First-principles data

According to r²SCAN, In4SnS8 (space group R3m) has a Kurtz–Perry effective second-harmonic generation coefficient d_KP of 23.2 pm/V, a maximum second-order NLO coefficient d for co-polarized fundamental and SH waves of 43.2 pm/V and a Miller's delta of 0.139 pm/V.
According to r²SCAN, CaBi2SnO6 (space group R3) has a Kurtz–Perry effective second-harmonic generation coefficient d_KP of 8.01 pm/V, a maximum second-order NLO coefficient d for co-polarized fundamental and SH waves of 10.9 pm/V and a Miller's delta of 0.122 pm/V.
At the r²SCAN level, KAs (space group P2_12_12_1) shows a Kurtz–Perry effective second-harmonic generation coefficient d_KP of 11.7 pm/V, a maximum second-order NLO coefficient d for co-polarized fundamental and SH waves of 16.0 pm/V and a Miller's delta of 0.069 pm/V.
According to r²SCAN, magnesium zirconate (MgZrO3) (space group R3c) has a Kurtz–Perry effective second-harmonic generation coefficient d_KP of 3.56 pm/V, a maximum second-order NLO coefficient d for co-polarized fundamental and SH waves of 7.97 pm/V and a Miller's delta of 0.130 pm/V.
According to r²SCAN, cesium 5-azidotetrazolate (CsCN7) (space group P2_12_12_1) has a Kurtz–Perry effective second-harmonic generation coefficient d_KP of 0.64 pm/V, a maximum second-order NLO coefficient d for co-polarized fundamental and SH waves of 0.88 pm/V and a Miller's delta of 0.170 pm/V.
At the r²SCAN level, MgCd2Se3 (space group Imm2) shows a Kurtz–Perry effective second-harmonic generation coefficient d_KP of 14.7 pm/V, a maximum second-order NLO coefficient d for co-polarized fundamental and SH waves of 20.2 pm/V and a Miller's delta of 0.158 pm/V.
According to r²SCAN, BeCdSi2P4 (space group I-4) has a Kurtz–Perry effective second-harmonic generation coefficient d_KP of 42.9 pm/V, a maximum second-order NLO coefficient d for co-polarized fundamental and SH waves of 58.6 pm/V and a Miller's delta of 0.073 pm/V.